Task: estimate the a symmetry test for piezoelectricity result for LiYMgWN4 (P2_1/c).
Answer: highest piezoelectric coupling k² for thickness-longitudinal vibration 0.0 %, highest longitudinal piezoelectric charge constant 0.0 pC/N, unsigned longitudinal piezoelectric modulus d in the c direction 0.0 pC/N, maximum longitudinal piezoelectric stress coefficient 0.00 C/m², maximum effective transverse piezoelectric coefficient e31,f 0.00 C/m² and g_33,max 0.0 mV m/N

Task: estimate the r2SCAN+rVV10 result for YAgTe2 (P-42_1m).
Answer: highest piezoelectric coupling k² for thickness-longitudinal vibration 0.6 %, highest longitudinal piezoelectric charge constant 4.0 pC/N, maximum longitudinal piezoelectric stress coefficient 0.28 C/m², maximum effective transverse piezoelectric coefficient e31,f 0.55 C/m², g_33,max 25.6 mV m/N and max. harvester FoM e31,f²/ε 2.1 GPa